First-principles data

Within r2SCAN + spin-orbit coupling, free carriers (electrons) in Nd2O2Se [P-3m1, No. 164] is found to have a Seebeck coefficient at 300 K (doping 1e+18 per cm³) of -492 μV/K, a Seebeck coefficient at 300 K (doping 1e+19 per cm³) of -296 μV/K, a Seebeck coefficient at 300 K (doping 1e+20 per cm³) of -123 μV/K and a Seebeck coefficient at 300 K (doping 1e+21 per cm³) of -31 μV/K. HfZr2 [Cmcm, No. 63] was studied in r2SCAN, where its formation energy equals 0.01 eV per atom. Within r2SCAN+rVV10, CdZn2PBr3 [Pm, No. 6] is found to have a hole mass (along b) of 0.19 m_e, a hole mass (at 5° from c) of 2.9 m_e and a hole mass (at 5° from the normal to the bc plane) of 3.5 m_e. SrCaTi2N4 [P4mm, No. 99] was studied in r2SCAN, where its hole mass (harmonic mean over directions) equals 0.447 m_e.